[r2SCAN+rVV10] C12H13NO3 (P21): calculated least direct gap = 3.43 eV